We ran r2SCAN+U on Sr4Ti4O11 (Pmm2) and found that its total magnetic moment per atom is 0.10 μ_B/atom.
We ran r2SCAN+rVV10 on a (110)-oriented tetragonal RuIr4Co3 surface (P4/mmm) (7.5 Å film) (remark: doubtful) and found that its total magnetic moment per atom is 0.96 μ_B/atom.
We ran r2SCAN meta-GGA on monoclinic Ca2MnSbO6 (C2/m) (remark: not the ground state) and found that its total magnetic moment per atom is 0.40 μ_B/atom.
In experiments on Cr5S6 (P-31c), the saturation moment per atom is 0.05 μB (ordered NiAs type, maximum value, in ferrimagnetic state above 158 K). When murchisite (Cr5S6) (P-31c) is calculated with DFT (PBEsol) (remark: not the ground state), the total magnetic moment per atom is 1.13 μ_B/atom.
We ran r2SCAN meta-GGA on rhombohedral Y2AgAl3 (R-3m) and found that its total magnetic moment per atom is 0.00 μ_B/atom.
We ran DFT (PBEsol) on scheelite EuVO4 and found that its total magnetic moment per atom is 1.00 μ_B/atom.
We ran r2SCAN meta-GGA on tetragonal TiPd2Al3 (P4/mmm) and found that its total magnetic moment per atom is 0.00 μ_B/atom.
We ran r2SCAN+U on monoclinic LiVF4 (P21/c) and found that its total magnetic moment per atom is 0.33 μ_B/atom.